Calculated properties

Calculations on Tl4Y3ScS8 (space group R-3m) with r2SCAN+rVV10 yield a number of electrons in occupied 6s states per Tl atom of 1.9, a centroid of the occupied Tl 6s PDOS (E_VBM = 0) of -4.71 eV, a number of electrons in occupied 6p states per Tl atom of 0.9, a number of electrons in occupied 4d states per Y atom of 1.8, a number of electrons in occupied 3d states per Sc atom of 1.5 and a number of electrons in occupied 3p states per S atom of 4.7.
With r2SCAN meta-GGA, we obtain for TaVMn2 (space group P4/mmm) a Vzz(Ta) of 2.37 ×10²¹ V/m², a η of the EFG at Ta of 0.00, an absolute value of eQV_zz/h at the tantalum nucleus of 181 MHz, a highest zero-field quadrupole resonance frequency of the Ta nuclei of 38.9 MHz, a Vzz(V) of -0.88 ×10²¹ V/m² and a η of the EFG at V of 0.00.
Calculations on Sc4CO (space group Imma) with r2SCAN meta-GGA yield a Vzz(C) of -0.57 ×10²¹ V/m², a η of the EFG at C of 0.38, a Vzz(O) of -1.03 ×10²¹ V/m², a η of the EFG at O of 0.71, an absolute value of eQV_zz/h at the oxygen nucleus of 0.640 MHz and a highest zero-field quadrupole resonance frequency of the O nuclei of 0.178 MHz.
Calculations on Ti4GeC2S (space group Amm2) with GGA-PBEsol yield a computed VBM–CBM gap of 0.00 eV.
Calculations on YRu2P2 (space group I4/mmm) with r2SCAN meta-GGA yield a relative change in cell parameter a (%) for a relative volume change of 1% of 0.25 and an axial strain εc (%) at a volume strain of 1% of 0.50.
With r2SCAN meta-GGA, we obtain for LaCoGa (space group C2/m) a C44 of 44.7 GPa, a C55 of 23.6 GPa, a C66 of 61.8 GPa, a C15 of 3.7 GPa and a C35 of -33.1 GPa.
Calculations on La2PtGa7 (space group P4mm) with r2SCAN meta-GGA yield an average La Bader charge of 1.52 e, an average Pt Bader charge of -1.54 e and an average Ga Bader charge of -0.21 e.
With r2SCAN meta-GGA, we obtain for Hf6RuBi2 (space group P-62m) a color coordinate L* of 77, a CIELAB red-green coordinate a* of 0.00, a CIELAB b* of 2 and a chroma C* of 2.
With r2SCAN meta-GGA, we obtain for the Zn-Sb pair (ZnSn–SbSn) in tetragonal rutile SnO2 a lowest energy found at a separation of 4.76 Å relative to the nearest-neighbor pair (charge state -1) of 0.42 eV.
Calculations on Ca2Ni5O12 (space group P-1) with r2SCAN+U+rVV10 yield an average volume per atom of 11.1 A^3/atom.
Calculations on Mo2Co3Ga (space group P63/mmc) with r2SCAN meta-GGA yield an interband ε2 averaged over 800–2500 nm of 53.
With r2SCAN meta-GGA, we obtain for DyP5 (space group P21/m) an average Dy Bader charge of 1.81 e and an average P Bader charge of -0.36 e.
Calculations on ScNi2RhB (space group P4/mmm) with r2SCAN meta-GGA yield an average Sc Bader charge of 1.67 e, an average Ni Bader charge of -0.28 e, an average Rh Bader charge of -0.81 e and an average B Bader charge of -0.30 e.
With r2SCAN meta-GGA, we obtain for Cu7Ag (space group Cmmm) a Cu 3d contribution to N(EF) in states per eV per Cu atom of 0.10 and an Ag 4d contribution to N(EF) in states per eV per Ag atom of 0.057.
With r2SCAN+U, we obtain for SrCa7Mn6Al2O20 (space group P1) an effective electron mass at 3° to the b* axis of 0.43 m_0, an electron effective mass at 3° from the a axis of 0.55 m_0 and an electron effective mass along the c axis of 4.6 m_0.
Calculations on Hf2NiRhCu2Al2 (space group P-4m2) with r2SCAN meta-GGA yield an interband contribution to ε2 at 0.5 eV of 19, an interband contribution to ε2 at 0.75 eV of 30, an interband contribution to ε2 at 1 eV of 41, an interband contribution to ε2 at 1.25 eV of 32, an interband contribution to ε2 at 1.5 eV of 21 and an interband contribution to ε2 at 2 eV of 11.